Crystal & Space group & Functional & Result \\
\hline
Cs$_{3}$MgZn$_{2}$F$_{9}$ & P-3m1 & r²SCAN & unit-cell volume (Z = 1) 223.7 Å³ \\
NpIn$_{7}$ & Fm-3m & r²SCAN & unit cell volume (32 atoms) 830.7 Å³; volume per atom 25.96 Å³ \\
ordered In$_{0.5}$Ga$_{0.5}$S & R3m & PBE+D3(BJ) & unit-cell volume (hexagonal axes) 284.9 Å³; number of atoms in the cell 12 \\
GaSb-I & - & GGA-PBEsol & unit cell volume (Z = 4) 227.8 Å³; volume per atom 28.48 Å³ \\
CeCu2Si2 & I4/mmm & vdW-DF3-opt2 & volume of the unit cell (10 atoms) 161.8 Å³; volume per atom 16.18 Å³ \\
Rb3LiCl4 & R-3c & r²SCAN+rVV10 & conventional cell volume (hexagonal axes, 48 atoms) 1490 Å³ \\
Mg$_{4}$Cd$_{2}$STe$_{5}$ & P3m1 & r²SCAN & volume of the conventional unit cell 306.4 Å³; number of atoms in the cell 12 \\
Ag3AuZn & C2/c & HSE & conventional cell volume 341.2 Å³; number of atoms in the cell 20 \\
KAs$_{4}$O$_{6}$Br & P6/mmm & PET-OMAD-S (machine-learned potential) & unit cell volume 219.1 Å³; number of formula units Z 1; volume per atom 18.26 Å³ \\
Pb3S2I2 & R-3m & rev-vdW-DF2 & unit cell volume (hexagonal axes) 683.8 Å³; number of atoms in the cell 21 \\
Ti$_{4}$C$_{3}$ & Cmmm & r²SCAN & volume of the unit cell 162.0 Å³; number of formula units Z 2 \\
rhombohedral BaTiO3 & R3m & CHGNet 0.3.0 (machine-learned potential) & conventional cell volume (hexagonal axes) 203.4 Å³; number of formula units Z 3; volume per atom 13.56 Å³ \\
BaCaCu2AsP & C2/m & GGA-PBEsol & conventional cell volume (24 atoms) 498.7 Å³ \\
Sr$_{3}$Pd$_{2}$As$_{3}$ & Cmcm & r²SCAN & volume of the unit cell 789.2 Å³; number of atoms in the cell 32 \\
BiSbCl$_{4}$ & P2$_{1}$ & r²SCAN+rVV10 & unit cell volume 353.2 Å³; number of atoms in the cell 12 \\
LiBC & P6$_{3}$/mmc & r²SCAN & volume of the unit cell 45.54 Å³; number of atoms in the cell 6 \\